DFT results

- Zn-Ga-Bi compound ZnGa2Bi2 (P4/mbm): DFT (r2SCAN) bare conduction-electron plasma energy Ep 7.24 eV, position of the lowest plasmon resonance 13.70 eV, localised surface plasmon Q factor (−ε1/ε2) for 633 nm light 2.0, solar energy absorption of an opaque layer 15 %, T_lum (film thickness 10 nm) 19 %, width of the hyperbolic frequency range 0.00 eV
- Ca-Pd-Zn-Al compound Ca2Pd3ZnAl4 (P-4m2): DFT (r2SCAN) bare conduction-electron plasma energy Ep 5.40 eV, smallest principal value of unscreened ħω_p 4.44 eV, position of the lowest plasmon resonance 13.12 eV, localised surface plasmon Q factor (−ε1/ε2) for 633 nm light 1.3, solar energy absorption of an opaque layer 24 %, T_lum (film thickness 10 nm) 37 %
- strontium zinc arsenide (SrZn3As3) (P63/m): r2SCAN+rVV10 bare conduction-electron plasma energy Ep 2.28 eV, smallest principal value of unscreened ħω_p 2.08 eV, position of the lowest plasmon resonance 14.12 eV, solar energy absorption of an opaque layer 68 %, T_lum (film thickness 10 nm) 76 %, width of the hyperbolic frequency range 0.00 eV
- barium palladium antimonide (BaPd2Sb2) (P4/nmm): DFT (r2SCAN) bare conduction-electron plasma energy Ep 4.07 eV, smallest principal value of unscreened ħω_p 1.75 eV, localised surface plasmon Q factor (−ε1/ε2) for 633 nm light 0.66, solar energy absorption of an opaque layer 42 %, T_lum (film thickness 10 nm) 58 %, average interband dielectric loss factor ε″ over the 800–2500 nm band 28
- zirconium silver silicide (ZrAgSi) (P-6m2): DFT (r2SCAN) bare conduction-electron plasma energy Ep 2.67 eV, smallest principal value of unscreened ħω_p 2.30 eV, position of the lowest plasmon resonance 4.41 eV, transparency bandwidth above the plasmon resonance 0.00 eV, solar energy absorption of an opaque layer 46 %, T_lum (film thickness 10 nm) 24 %
- Zr2MnCoIr2Al2 (P-4m2): DFT (r2SCAN) bare conduction-electron plasma energy Ep 2.47 eV, position of the lowest plasmon resonance 16.27 eV, solar energy absorption of an opaque layer 53 %, T_lum (film thickness 10 nm) 28 %, width of the hyperbolic frequency range 0.00 eV, average interband dielectric loss factor ε″ over the 800–2500 nm band 23
- platinum gallium silicide (PtGaSi) (F-43m): DFT (r2SCAN) bare conduction-electron plasma energy Ep 7.27 eV, position of the lowest plasmon resonance 17.01 eV, localised surface plasmon Q factor (−ε1/ε2) for 633 nm light 0.63, solar energy absorption of an opaque layer 34 %, T_lum (film thickness 10 nm) 43 %, average interband dielectric loss factor ε″ over the 800–2500 nm band 15
- ScNiIrGa (I-4m2): DFT (r2SCAN) bare conduction-electron plasma energy Ep 4.97 eV, smallest principal value of unscreened ħω_p 2.59 eV, position of the lowest plasmon resonance 14.87 eV, localised surface plasmon Q factor (−ε1/ε2) for 633 nm light 0.02, solar energy absorption of an opaque layer 42 %, T_lum (film thickness 10 nm) 30 %
- NbPd2Se3 (P21/m): r2SCAN+rVV10 bare conduction-electron plasma energy Ep 2.23 eV, smallest principal value of unscreened ħω_p 1.09 eV, position of the lowest plasmon resonance 18.83 eV, solar energy absorption of an opaque layer 59 %, T_lum (film thickness 10 nm) 33 %, width of the hyperbolic frequency range 0.05 eV
- La2ScPd9 (P4/mmm): DFT (r2SCAN) bare conduction-electron plasma energy Ep 3.74 eV, smallest principal value of unscreened ħω_p 3.21 eV, position of the lowest plasmon resonance 0.99 eV, transparency bandwidth above the plasmon resonance 0.00 eV, solar energy absorption of an opaque layer 51 %, T_lum (film thickness 10 nm) 17 %
- Ru-Zn compound Ru4Zn3 (I4/mmm): DFT (r2SCAN) bare conduction-electron plasma energy Ep 3.79 eV, smallest principal value of unscreened ħω_p 2.31 eV, position of the lowest plasmon resonance 13.52 eV, solar energy absorption of an opaque layer 37 %, T_lum (film thickness 10 nm) 9 %, width of the hyperbolic frequency range 0.00 eV
- Hf-Cu-Sn compound Hf6CuSn2 (P-62m): DFT (r2SCAN) bare conduction-electron plasma energy Ep 3.51 eV, smallest principal value of unscreened ħω_p 1.90 eV, position of the lowest plasmon resonance 16.28 eV, solar energy absorption of an opaque layer 46 %, T_lum (film thickness 10 nm) 24 %, width of the hyperbolic frequency range 0.00 eV